First-principles data

Q: What does DFT (r2SCAN) give for Sc2OsPb intermetallic (Fm-3m, No. 225)?
A: The ratio of the second-greatest to the greatest of the three principal plasma energies is 1, the share of sunlight that a flat surface absorbs is 46 %, the transmittance of daylight through a film 10 nm thick is 23 %, the plasmonic quality −ε1/ε2 at 633 nm is 0.00, the reflectance at 633 nm is 42 % and the contrast of the reflectance between polarisations at 633 nm is 0 points.

Q: What does r2SCAN+rVV10 give for Zn3SiAs4 (I-42m)?
A: The ratio of the second-greatest to the greatest of the three principal plasma energies is 1, the share of sunlight that a flat surface absorbs is 52 %, the transmittance of daylight through a film 10 nm thick is 78 %, the plasmonic quality −ε1/ε2 at 633 nm is 0.22, the reflectance at 633 nm is 34 % and the contrast of the reflectance between polarisations at 633 nm is 34 points.

Task: estimate the DFT (r2SCAN) result for CaAu6Bi2 (P3m1).
Answer: ratio of the second-greatest to the greatest of the three principal plasma energies 1, share of sunlight that a flat surface absorbs 41 %, transmittance of daylight through a film 10 nm thick 16 %, plasmonic quality −ε1/ε2 at 633 nm 0.00, reflectance at 633 nm 58 % and contrast of the reflectance between polarisations at 633 nm 3 points

Task: estimate the DFT (r2SCAN) result for lanthanum aluminum carbide (La3AlC3) (Pnma, No. 62) (remark: only rough, in a semimetal).
Answer: ratio of the second-greatest to the greatest of the three principal plasma energies 0.80

Q: What does DFT (r2SCAN) give for Sb3SiSe6 (R3, No. 146)?
A: The ratio of the second-greatest to the greatest of the three principal plasma energies is 1, the share of sunlight that a flat surface absorbs is 58 %, the plasmonic quality −ε1/ε2 at 1064 nm is 0.00, the reflectance at 1064 nm is 37 % and the contrast of the reflectance between polarisations at 1064 nm is 0 points.

Task: estimate the DFT (r2SCAN) result for zirconium nitride (Zr2N) (P42/mnm, No. 136).
Answer: ratio of the second-greatest to the greatest of the three principal plasma energies 0.60, share of sunlight that a flat surface absorbs 49 %, transmittance of daylight through a film 10 nm thick 32 %, plasmonic quality −ε1/ε2 at 633 nm 0.00, reflectance at 633 nm 44 % and contrast of the reflectance between polarisations at 633 nm 10 points

Q: What does DFT (r2SCAN) give for ZrBi intermetallic (Cmcm, No. 63)?
A: The ratio of the second-greatest to the greatest of the three principal plasma energies is 0.90, the share of sunlight that a flat surface absorbs is 48 %, the transmittance of daylight through a film 10 nm thick is 23 %, the plasmonic quality −ε1/ε2 at 633 nm is 0.00, the reflectance at 633 nm is 51 % and the contrast of the reflectance between polarisations at 633 nm is 8 points.

Task: estimate the DFT (r2SCAN) result for calcium magnesium silicide (CaMgSi4) (Immm, No. 71).
Answer: ratio of the second-greatest to the greatest of the three principal plasma energies 0.94, share of sunlight that a flat surface absorbs 41 %, transmittance of daylight through a film 10 nm thick 29 %, plasmonic quality −ε1/ε2 at 250 nm 0.80, reflectance at 250 nm 61 % and contrast of the reflectance between polarisations at 250 nm 14 points

Q: What does r2SCAN+rVV10 give for antiperovskite Ba3SnO (Pm-3m, No. 221) (remark: only rough, in a semimetal)?
A: The ratio of the second-greatest to the greatest of the three principal plasma energies is 1.

Q: What does DFT (r2SCAN) give for sodium lithium germanide (Na3Li2Ge3) (P63/mcm, No. 193)?
A: The ratio of the second-greatest to the greatest of the three principal plasma energies is 0.49, the share of sunlight that a flat surface absorbs is 42 %, the transmittance of daylight through a film 10 nm thick is 41 %, the plasmonic quality −ε1/ε2 at 532 nm is 0.48, the reflectance at 532 nm is 50 % and the contrast of the reflectance between polarisations at 532 nm is 21 points.

Task: estimate the r2SCAN+rVV10 result for indium tin sulfide (InSnS2) (R-3m, No. 166).
Answer: ratio of the second-greatest to the greatest of the three principal plasma energies 0.96, share of sunlight that a flat surface absorbs 53 %, transmittance of daylight through a film 10 nm thick 29 %, plasmonic quality −ε1/ε2 at 633 nm 0.00, reflectance at 633 nm 42 % and contrast of the reflectance between polarisations at 633 nm 3 points

Task: estimate the DFT (r2SCAN) result for actinium hafnium nitride (AcHf2N3) (Immm, No. 71).
Answer: ratio of the second-greatest to the greatest of the three principal plasma energies 0.79, share of sunlight that a flat surface absorbs 56 %, transmittance of daylight through a film 10 nm thick 48 %, plasmonic quality −ε1/ε2 at 633 nm 0.00, reflectance at 633 nm 35 % and contrast of the reflectance between polarisations at 633 nm 30 points

Q: What does DFT (r2SCAN) give for copper gallium silicide (Cu37Ga9Si6) (R3m, No. 160)?
A: The ratio of the second-greatest to the greatest of the three principal plasma energies is 0.97, the share of sunlight that a flat surface absorbs is 31 %, the transmittance of daylight through a film 10 nm thick is 18 %, the plasmonic quality −ε1/ε2 at 633 nm is 0.57, the reflectance at 633 nm is 70 % and the contrast of the reflectance between polarisations at 633 nm is 2 points.